First-principles data

tetragonal La₄TaN₅ in I4
functional: r²SCAN
magnitude of the Ta quadrupole coupling constant: 2853 MHz
maximum tantalum nuclear quadrupole resonance (NQR) frequency: 611 MHz

orthorhombic BaSrH₂Se in Cmcm
functional: r²SCAN
magnitude of the Sr quadrupole coupling constant: 17.8 MHz
maximum strontium nuclear quadrupole resonance (NQR) frequency: 2.94 MHz
main component V_zz of the EFG tensor at H: 0.11 ×10²¹ V/m²
hydrogen electric field gradient (EFG) asymmetry parameter: 0.23
magnitude of the H quadrupole coupling constant: 0.0076 MHz
maximum hydrogen nuclear quadrupole resonance (NQR) frequency: 0.0062 MHz

orthorhombic LaNiCu in Pmma
functional: r²SCAN
magnitude of the Ni quadrupole coupling constant: 12.6 MHz
maximum nickel nuclear quadrupole resonance (NQR) frequency: 6.28 MHz
main component V_zz of the EFG tensor at Cu: 5.22 ×10²¹ V/m²
copper electric field gradient (EFG) asymmetry parameter: 0.50
magnitude of the Cu quadrupole coupling constant: 27.8 MHz
maximum copper nuclear quadrupole resonance (NQR) frequency: 14.4 MHz

orthorhombic CaLaRhCu in Amm2
functional: r²SCAN
magnitude of the La quadrupole coupling constant: 14.5 MHz
maximum lanthanum nuclear quadrupole resonance (NQR) frequency: 3.10 MHz
main component V_zz of the EFG tensor at Rh: -7.00 ×10²¹ V/m²
rhodium electric field gradient (EFG) asymmetry parameter: 0.76
main component V_zz of the EFG tensor at Cu: 4.13 ×10²¹ V/m²
copper electric field gradient (EFG) asymmetry parameter: 0.93

MgPd14Cu in Amm2
functional: r²SCAN
magnitude of the Cu quadrupole coupling constant: 14.0 MHz
maximum copper nuclear quadrupole resonance (NQR) frequency: 7.02 MHz

trigonal TlSnVBr₆ in P312
functional: r2SCAN+U+rVV10
magnitude of the V quadrupole coupling constant: 0.073 MHz
maximum vanadium nuclear quadrupole resonance (NQR) frequency: 0.016 MHz
main component V_zz of the EFG tensor at Br: -21.7 ×10²¹ V/m²
bromine electric field gradient (EFG) asymmetry parameter: 0.66
magnitude of the Br quadrupole coupling constant: 162 MHz
maximum bromine nuclear quadrupole resonance (NQR) frequency: 86.7 MHz

monoclinic La₂Ti₂O₇ in C2/m
functional: r²SCAN
magnitude of the Ti quadrupole coupling constant: 15.2 MHz
maximum titanium nuclear quadrupole resonance (NQR) frequency: 3.17 MHz

tetragonal SrHfN₂ in P4/nmm
functional: r²SCAN
magnitude of the Hf quadrupole coupling constant: 294 MHz
maximum hafnium nuclear quadrupole resonance (NQR) frequency: 63.0 MHz

tetragonal Sc₂Mg₂AgAu₂Zn in P4̄m2
functional: r²SCAN
magnitude of the Mg quadrupole coupling constant: 0.726 MHz
maximum magnesium nuclear quadrupole resonance (NQR) frequency: 0.200 MHz

orthorhombic MgCoSi₂ in Cmcm
functional: r²SCAN
magnitude of the Co quadrupole coupling constant: 15.3 MHz
maximum cobalt nuclear quadrupole resonance (NQR) frequency: 3.13 MHz
main component V_zz of the EFG tensor at Si: 4.06 ×10²¹ V/m²
silicon electric field gradient (EFG) asymmetry parameter: 0.08

orthorhombic BiIn₂TaO₈ in Cmmm
functional: r²SCAN
magnitude of the In quadrupole coupling constant: 99.2 MHz
maximum indium nuclear quadrupole resonance (NQR) frequency: 16.0 MHz
main component V_zz of the EFG tensor at Ta: 28.7 ×10²¹ V/m²
tantalum electric field gradient (EFG) asymmetry parameter: 0.75
magnitude of the Ta quadrupole coupling constant: 2202 MHz
maximum tantalum nuclear quadrupole resonance (NQR) frequency: 444 MHz

rhombohedral Ba₆H₈S in R3̄
functional: r²SCAN
magnitude of the S quadrupole coupling constant: 2.06 MHz
maximum sulfur nuclear quadrupole resonance (NQR) frequency: 1.03 MHz

hexagonal GdCuPb in P6₃/mmc
functional: r²SCAN
magnitude of the Cu quadrupole coupling constant: 16.8 MHz
maximum copper nuclear quadrupole resonance (NQR) frequency: 8.38 MHz
main component V_zz of the EFG tensor at Pb: 7.29 ×10²¹ V/m²
lead electric field gradient (EFG) asymmetry parameter: 0.06

orthorhombic CsKTlSb in Amm2
functional: r2SCAN+rVV10
magnitude of the K quadrupole coupling constant: 2.38 MHz
maximum potassium nuclear quadrupole resonance (NQR) frequency: 1.22 MHz
main component V_zz of the EFG tensor at Tl: 66.8 ×10²¹ V/m²
thallium electric field gradient (EFG) asymmetry parameter: 0.21
main component V_zz of the EFG tensor at Sb: 7.80 ×10²¹ V/m²
antimony electric field gradient (EFG) asymmetry parameter: 0.14

orthorhombic BiCuO₂ in Immm
functional: r²SCAN
magnitude of the Cu quadrupole coupling constant: 51.2 MHz
maximum copper nuclear quadrupole resonance (NQR) frequency: 25.7 MHz
main component V_zz of the EFG tensor at O: 5.15 ×10²¹ V/m²
oxygen electric field gradient (EFG) asymmetry parameter: 0.44
magnitude of the O quadrupole coupling constant: 3.19 MHz
maximum oxygen nuclear quadrupole resonance (NQR) frequency: 0.922 MHz

K2CaYbBi2 in P-4m2
functional: r2SCAN+rVV10
magnitude of the Ca quadrupole coupling constant: 1.15 MHz
maximum calcium nuclear quadrupole resonance (NQR) frequency: 0.246 MHz
main component V_zz of the EFG tensor at Bi: 9.60 ×10²¹ V/m²
bismuth electric field gradient (EFG) asymmetry parameter: 0.08
magnitude of the Bi quadrupole coupling constant: 98.0 MHz
maximum bismuth nuclear quadrupole resonance (NQR) frequency: 16.3 MHz

monoclinic K₂Cu(SeO₃)₂ in C2/m
functional: r2SCAN+U
magnitude of the Cu quadrupole coupling constant: 80.3 MHz
maximum copper nuclear quadrupole resonance (NQR) frequency: 40.1 MHz
main component V_zz of the EFG tensor at Se: -34.5 ×10²¹ V/m²
selenium electric field gradient (EFG) asymmetry parameter: 0.12

rhombohedral NiIr₂Pd in R3̄m
functional: r²SCAN
magnitude of the Pd quadrupole coupling constant: 34.0 MHz
maximum palladium nuclear quadrupole resonance (NQR) frequency: 10.2 MHz

monoclinic NiH₃IO₆·6H₂O in Pc
functional: r2SCAN+rVV10
magnitude of the I quadrupole coupling constant: 283 MHz
maximum iodine nuclear quadrupole resonance (NQR) frequency: 78.4 MHz

SrMgPd2Ga4 in R-3m
functional: r²SCAN
magnitude of the Mg quadrupole coupling constant: 1.90 MHz
maximum magnesium nuclear quadrupole resonance (NQR) frequency: 0.569 MHz
main component V_zz of the EFG tensor at Pd: 4.34 ×10²¹ V/m²
palladium electric field gradient (EFG) asymmetry parameter: 0.00
magnitude of the Pd quadrupole coupling constant: 69.3 MHz
maximum palladium nuclear quadrupole resonance (NQR) frequency: 20.8 MHz

orthorhombic Ca₅Sb₂As in Pnma
functional: r2SCAN+rVV10
magnitude of the As quadrupole coupling constant: 43.0 MHz
maximum arsenic nuclear quadrupole resonance (NQR) frequency: 21.5 MHz

triclinic C₇H₁₄NNaO₉P₂ in P1̄
functional: r2SCAN+rVV10
magnitude of the N quadrupole coupling constant: 1.31 MHz
maximum nitrogen nuclear quadrupole resonance (NQR) frequency: 1.20 MHz

LaGaSe3 in C2/m
functional: r2SCAN+rVV10
magnitude of the Ga quadrupole coupling constant: 20.2 MHz
maximum gallium nuclear quadrupole resonance (NQR) frequency: 11.2 MHz

orthorhombic Zr₂Cu₅Al in Pbam
functional: r²SCAN
magnitude of the Al quadrupole coupling constant: 8.20 MHz
maximum aluminum nuclear quadrupole resonance (NQR) frequency: 2.42 MHz

tetragonal Mg₂Pt₅ZnSi₂ in P4/mbm
functional: r²SCAN
magnitude of the Zn quadrupole coupling constant: 6.43 MHz
maximum zinc nuclear quadrupole resonance (NQR) frequency: 1.93 MHz
main component V_zz of the EFG tensor at Si: -2.11 ×10²¹ V/m²

orthorhombic BaLaAuTe₃ in Pnma
functional: r2SCAN+rVV10
magnitude of the La quadrupole coupling constant: 21.9 MHz
maximum lanthanum nuclear quadrupole resonance (NQR) frequency: 4.51 MHz

MgGa2SnN4 in I-42m
functional: r²SCAN
magnitude of the Ga quadrupole coupling constant: 7.78 MHz
maximum gallium nuclear quadrupole resonance (NQR) frequency: 3.89 MHz
main component V_zz of the EFG tensor at Sn: -4.92 ×10²¹ V/m²
tin electric field gradient (EFG) asymmetry parameter: 0.00
main component V_zz of the EFG tensor at N: -4.45 ×10²¹ V/m²
nitrogen electric field gradient (EFG) asymmetry parameter: 0.30

Ca3Ga2Ge3O12 in Ia-3d
functional: r²SCAN
magnitude of the Ga quadrupole coupling constant: 5.93 MHz
maximum gallium nuclear quadrupole resonance (NQR) frequency: 2.97 MHz
main component V_zz of the EFG tensor at Ge: -3.76 ×10²¹ V/m²
germanium electric field gradient (EFG) asymmetry parameter: 0.00
magnitude of the Ge quadrupole coupling constant: 17.8 MHz
maximum germanium nuclear quadrupole resonance (NQR) frequency: 2.97 MHz

Hf2Ru5B2As in P4/mbm
functional: r²SCAN
magnitude of the B quadrupole coupling constant: 0.170 MHz
maximum boron nuclear quadrupole resonance (NQR) frequency: 0.087 MHz
main component V_zz of the EFG tensor at As: 8.03 ×10²¹ V/m²
arsenic electric field gradient (EFG) asymmetry parameter: 0.00
magnitude of the As quadrupole coupling constant: 60.4 MHz
maximum arsenic nuclear quadrupole resonance (NQR) frequency: 30.2 MHz

CaBiTiO5 in P21/c
functional: r²SCAN
magnitude of the Bi quadrupole coupling constant: 183 MHz
maximum bismuth nuclear quadrupole resonance (NQR) frequency: 30.2 MHz
main component V_zz of the EFG tensor at Ti: 3.81 ×10²¹ V/m²
titanium electric field gradient (EFG) asymmetry parameter: 0.52
magnitude of the Ti quadrupole coupling constant: 22.7 MHz
maximum titanium nuclear quadrupole resonance (NQR) frequency: 4.74 MHz

orthorhombic LiScZrS₄ in Imma
functional: r²SCAN
magnitude of the Sc quadrupole coupling constant: 4.34 MHz
maximum scandium nuclear quadrupole resonance (NQR) frequency: 0.907 MHz
main component V_zz of the EFG tensor at Zr: -2.65 ×10²¹ V/m²
zirconium electric field gradient (EFG) asymmetry parameter: 0.01
magnitude of the Zr quadrupole coupling constant: 11.3 MHz
maximum zirconium nuclear quadrupole resonance (NQR) frequency: 3.38 MHz

Y4NiIn in F-43m
functional: r²SCAN
magnitude of the In quadrupole coupling constant: 206 MHz
maximum indium nuclear quadrupole resonance (NQR) frequency: 34.3 MHz